First-principles data

When Sr2AcYO4I2 (Amm2) is calculated with MACE-MPA-0+D3(BJ) (machine-learned potential) (remark: doubtful: the cell and its end members may not have kept one structure), the energy of mixing from SrAcO2I and SrYO2I in the I4mm structure is 6.595 meV/atom.